Calculated properties

crystal & space group & functional & remark & result \\
\hline
Sc2YAl2N5 & R-3m & PBEsol & - & unit-cell volume (hexagonal axes, 30 atoms) 318.8 Å³ \\
β-ruthenium tetraphosphide & #2 & PBE & - & unit-cell volume 236.7 Å³; number of atoms in the cell 15; volume per atom 15.78 Å³ \\
AgCoSe$_{2}$ & #122 & PBEsol & - & unit-cell volume (Z = 4) 340.7 Å³ \\
Bi$_{2}$Sn$_{2}$Te$_{5}$ & #164 & r2SCAN+rVV10 & - & unit-cell volume (Z = 1) 301.9 Å³ \\
Cu$_{7}$Si$_{6}$O$_{18}$ & #146 & r²SCAN & - & unit-cell volume (hexagonal axes, Z = 3) 1422 Å³; volume per atom 15.29 Å³ \\
Sn$_{3}$SiGe$_{2}$O$_{12}$ & #3 & rigid-ion Morse (force field) & doubtful: it relaxed to a cell whose proportions differ from the given one's by over 8% & unit-cell volume (Z = 1) 329.5 Å³ \\
tetragonal Re$_{2}$NbZr & P4/mmm & HSE06 & - & unit-cell volume (4 atoms) 67.32 Å³ \\
TaCu & #187 & PBEsol & - & unit-cell volume (2 atoms) 30.08 Å³; volume per atom 15.04 Å³ \\
Mg6ZnO7 & R-3m & WC & - & unit-cell volume (hexagonal axes) 401.0 Å³; number of formula units Z 3; volume per atom 9.548 Å³ \\
delafossite copper indium oxide & #166 & LDA & - & unit-cell volume (hexagonal axes) 158.2 Å³; number of atoms in the cell 12 \\
alpha-magnesium chloride & - & PBE+D3(BJ) & - & unit-cell volume (hexagonal axes) 198.9 Å³; number of atoms in the cell 9 \\
Fe7Co5PdNi & P4mm & EAM (force field) & doubtful: it relaxed to a cell whose proportions differ from the given one's by over 8% & unit-cell volume 162.9 Å³; number of atoms in the cell 14 \\
1T-hafnium diselenide & #164 & PBE+D3(BJ) & - & unit-cell volume (3 atoms) 72.62 Å³; volume per atom 24.21 Å³ \\
SnPbSi$_{4}$C$_{5}$Ge & #6 & PET-MAD-S 1.6 (machine-learned potential) & - & unit-cell volume (Z = 1) 167.8 Å³ \\
Cu3Pt & Fm-3m & PET-OMAD-S (machine-learned potential) & - & unit-cell volume (Z = 4) 198.4 Å³ \\
CoRu3Ga4 & Im-3m & r²SCAN & - & unit-cell volume 211.0 Å³; number of formula units Z 2 \\
Zr$_{3}$Ge$_{3}$N$_{8}$ & #5 & r²SCAN & - & unit-cell volume 357.8 Å³; number of atoms in the cell 28; volume per atom 12.78 Å³ \\
Ca$_{3}$PbSn$_{4}$O$_{12}$ & #6 & r²SCAN & - & unit-cell volume 253.6 Å³; number of atoms in the cell 20 \\
TiS & F-43m & PBE & - & unit-cell volume (Z = 4) 163.0 Å³ \\
Nd$_{5}$Sb$_{3}$ & #193 & r2SCAN+rVV10 & - & unit-cell volume (Z = 2) 485.1 Å³; volume per atom 30.32 Å³ \\
KMnCl$_{3}$ (potassium manganese chloride) & #127 & r²SCAN & not the ground state & unit-cell volume 247.6 Å³; number of formula units Z 2 \\
ordered CrTe$_{1.25}$Se$_{0.75}$ & #146 & PBEsol & - & unit-cell volume (hexagonal axes) 753.1 Å³; number of atoms in the cell 36; volume per atom 20.92 Å³ \\
ZrHfO$_{4}$ & #166 & LDA & - & unit-cell volume (hexagonal axes) 188.5 Å³; number of formula units Z 3; volume per atom 10.47 Å³ \\
RuRhZnSn & #216 & PET-OMAD-S (machine-learned potential) & - & unit-cell volume 234.5 Å³; number of formula units Z 4 \\
Sc$_{3}$HfIrPt$_{3}$BiSb$_{3}$ & #160 & r²SCAN & - & unit-cell volume (hexagonal axes, Z = 3) 776.9 Å³ \\
Mg14CuCoO16 & P4/mmm & PET-OMat-S (machine-learned potential) & - & unit-cell volume 309.6 Å³; number of atoms in the cell 32 \\
Ti$_{2}$Ru & #123 & OFR2 & - & unit-cell volume (Z = 2) 90.48 Å³; volume per atom 15.08 Å³ \\
orthorhombic tridymite (SiO2) & C2221 & PBEsol & - & unit-cell volume (24 atoms) 369.2 Å³; volume per atom 15.38 Å³ \\
ScHfCuZn & #99 & r²SCAN & - & unit-cell volume 69.90 Å³; number of atoms in the cell 4 \\
MnNiBe$_{2}$ & #216 & r²SCAN & - & unit-cell volume 156.5 Å³; number of atoms in the cell 16 \\
ZnHg$_{4}$SeTe$_{4}$ & #44 & Stillinger-Weber (force field) & - & unit-cell volume 628.5 Å³; number of atoms in the cell 20 \\
SnSi3 & Cm & PET-OMat-S (machine-learned potential) & - & unit-cell volume 191.4 Å³; number of formula units Z 2 \\